Within SevenNet-0 (machine-learned potential), PrFeSi (space group P4/nmm) is found to have a cell volume V of 118.3 Å³ and a number of formula units Z of 2.
Within PBE+U, GdCo12C6 (space group R-3m) is found to have a unit cell volume (hexagonal axes) of 543.8 Å³ and a number of formula units Z of 3.
Within DFT (PBEsol), TaIr7 (space group Fm-3m) is found to have a unit-cell volume of 460.3 Å³ and a number of formula units Z of 4.
Within DFT (PBEsol), MgHg3Se2Te2 (space group Cmm2) is found to have a unit cell volume of 498.1 Å³ and a number of atoms in the cell of 16.
TaNbInSi (space group P-3m1) was studied in r2SCAN meta-GGA, where its cell volume (Z = 2) equals 153.3 Å³.
Within r²SCAN+rVV10, NaCdBi (space group Pnma) is found to have a unit cell volume of 337.6 Å³, a number of formula units Z of 4 and a volume per atom of 28.13 Å³.
Within DFT (PBEsol), BiNbO4 (space group Cmmm) is found to have a unit cell volume (Z = 2) of 167.5 Å³.
Sr2MgS3 (space group P-3m1) was studied in HSE06 hybrid DFT, where its unit-cell volume equals 143.4 Å³, its number of atoms in the cell equals 6 and its volume per atom equals 23.89 Å³.
ScGaY2N4 (space group Pm) was studied in DFT-LDA, where its volume of the unit cell (8 atoms) equals 116.5 Å³.
BaSrPb2O6 (space group P4/mmm) was studied in SevenNet-l3i5 (machine-learned potential), where its volume of the unit cell equals 161.7 Å³, its number of formula units Z equals 1 and its volume per atom equals 16.17 Å³.
Within EAM (force field), TiAu8 (space group I4/mmm) is found to have a unit cell volume of 310.0 Å³, a number of atoms in the cell of 18 and a volume per atom of 17.22 Å³.
Sr4N2BrI (space group R-3m) was studied in r2SCAN meta-GGA, where its conventional cell volume (hexagonal axes) equals 620.8 Å³ and its number of formula units Z equals 3.
Within HSE06 hybrid DFT, Sr4GeTeI2 (space group P2/m) is found to have a cell volume V of 313.7 Å³ and a number of formula units Z of 1.
Within DFT-LDA, alpha-SnO is found to have a volume of the conventional unit cell of 67.78 Å³ and a number of formula units Z of 2.
ZrMo2SiC4 (space group P3m1) was studied in r2SCAN meta-GGA, where its unit cell volume equals 103.1 Å³ and its number of formula units Z equals 1.
InGa7Se8 (space group P3m1) was studied in MACE-MPA-0+D3(BJ) (machine-learned potential), where its unit cell volume (16 atoms) equals 404.8 Å³.
RbTmSiSe4 (space group P21/m) was studied in r²SCAN+rVV10, where its unit-cell volume (14 atoms) equals 390.7 Å³.
CoInCr4Se8 (space group F-43m) was studied in r2SCAN meta-GGA, where its unit cell volume (56 atoms) equals 1209 Å³.
HfZr2GeO8 (space group Pmm2) was studied in DFT (PBEsol), where its unit-cell volume equals 129.6 Å³ and its number of formula units Z equals 1.
Within DFT (PBE), CaZn2AsP (space group P3m1) is found to have a cell volume of 101.9 Å³ and a number of atoms in the cell of 5.
Within r²SCAN+SOC, BaCaNb2B8 (space group Immm) is found to have a conventional cell volume (24 atoms) of 270.7 Å³.
Within DFT-LDA, Zr2CN (space group C2/m) is found to have a conventional cell volume of 290.0 Å³, a number of formula units Z of 6 and a volume per atom of 12.09 Å³.
LaYCu4Sn4 (space group P4mm) was studied in r2SCAN meta-GGA, where its volume of the unit cell (Z = 1) equals 208.7 Å³ and its volume per atom equals 20.87 Å³.
Ca6SiCO2 (space group Fm-3m) was studied in MACE-MPA-0 (machine-learned potential), where its cell volume V (40 atoms) equals 818.6 Å³.